Calculated properties

At the r2SCAN+rVV10 level, cubic LaPb3(111) grown on cubic Co2MnSi(111) shows a work of separation of 2.33 J/m², a shortest distance across of 2.56 Å and a contact potential of -0.254 eV.
According to r2SCAN+rVV10, tetragonal strontium protactinium selenide SrPa2Se5 (I4/mcm, tetragonal) has an energy of formation of -1.82 eV/atom.
According to r2SCAN+rVV10, triclinic C24H24O2S6 (P-1, triclinic) has a field gradient Vzz (O) of -14.5 ×10²¹ V/m², a field gradient's asymmetry (O) of 0.03, a quadrupole coupling size (O) of 8.99 MHz and a highest NQR line (O) of 2.70 MHz.
At the r2SCAN+rVV10 shifted to the HSE06 gap level, trigonal Y3TeI7 (P3m1, trigonal) shows a refractive index at 589 nm (across c) of 2.35 and a refractive index at 589 nm (along c) of 2.27.
At the LDA level, tetragonal Zr-Cu-Ga compound Zr4CuGa (I422, tetragonal) shows a density of states within about 0.4 eV of the Fermi level of 1.082 states/eV per atom.
According to r²SCAN, orthorhombic calcium palladium germanide CaPd5Ge2 (Immm, orthorhombic) has a plasma frequency of 4.27 eV, a rms Fermi velocity of 5.57 ×10⁵ m/s, a resistivity times mean free path of 16.1 ×10⁻¹⁶ Ω m², a lowest plasma frequency of 3.09 eV, a highest plasma frequency of 5.75 eV and a resistivity times mean free path along best axis of 9.20 ×10⁻¹⁶ Ω m².
At the r²SCAN level, K3ErSi3O8(OH)2 (Pnma) shows a mean electron mass of 0.49 m_e.
According to r²SCAN, Ni2RuRh3 (Fddd) has a states at the Fermi level per eV per atom of its element (Ni 3d) of 1.00, a states at the Fermi level per eV per atom of its element (Ru 4d) of 1.49 and a states at the Fermi level per eV per atom of its element (Rh 4d) of 1.04.
At the r²SCAN level, orthorhombic lead copper protactinium sulfide Pb2CuPaS5 (Cmc2_1, orthorhombic) shows an electron density of states mass of 11 m_e, an effective density of conduction states at 300 K of 9.1e+20 per cm³, a distance to the next conduction band of 0.00 eV, a hole mass of 1.4 m_e, a hole density of states mass of 2.2 m_e and an effective density of valence states at 300 K of 8.1e+19 per cm³.
At the r²SCAN level, tetragonal Sr-Pd-Ag-Zn compound Sr2PdAg3Zn4 (P-4m2, tetragonal) shows an absorption of a small sphere in water (400 to 700 nm) of 27 μm²/μm³ and an absorption of a small sphere in water (700 to 1350 nm) of 3.0 μm²/μm³.
At the r2SCAN+SOC level, monoclinic Na2Mo2O5(SeO3)2 (C2/c, monoclinic) shows a valence spin splitting of 0.00 meV, a valence spin splitting coefficient α of 0.00 eV Å, a conduction spin splitting of 0.00 meV and a conduction spin splitting coefficient α of 0.00 eV Å.
At the r²SCAN level, Ca2Ni3Sn5 (Cmc21) shows a resistivity times mean free path along worst axis of 81.6 ×10⁻¹⁶ Ω m².